DFT results

MgScZr (P3m1) by HSE12 -> volume of the conventional unit cell (3 atoms) 72.03 Å³
AgGaSTe (I2_12_12_1) by PET-OMat-S (machine-learned potential) -> unit cell volume 425.4 Å³, number of atoms in the cell 16
V4AlGeC2 (P-6m2) by r2SCAN -> volume of the conventional unit cell 94.24 Å³, number of atoms in the cell 8
Cs2Pd2Sb (R-3m) by r2SCAN+rVV10 -> unit cell volume (hexagonal axes, Z = 3) 622.2 Å³
Cu3In2Ge (Amm2) by vdW-DF-C09 -> volume of the conventional unit cell 198.0 Å³, number of formula units Z 2
lithium iron dioxide (LiFeO2) (P4_12_12) by r2SCAN -> volume of the conventional unit cell (Z = 4) 182.2 Å³, volume per atom 11.39 Å³
SrBa3S4 (P4/mmm) by r2SCAN -> cell volume V 254.8 Å³, number of atoms in the cell 8
LiCdAlF6 (P6_322) by vdW-DF-cx -> volume of the conventional unit cell 208.4 Å³, number of formula units Z 2
YTh3Cr8Al6C6 (Cm) by r2SCAN -> volume of the conventional unit cell 705.6 Å³, number of formula units Z 2, volume per atom 14.70 Å³
Cs2NbSeBr5 (I4mm) by r2SCAN+rVV10 -> conventional cell volume (Z = 2) 606.1 Å³, volume per atom 33.67 Å³
half-Heusler lithium zinc arsenide (F-43m) by PBE -> cell volume V (12 atoms) 213.3 Å³
Sr2YAgCu2O7 (Ima2) by r2SCAN+U -> cell volume V (52 atoms) 680.7 Å³, volume per atom 13.09 Å³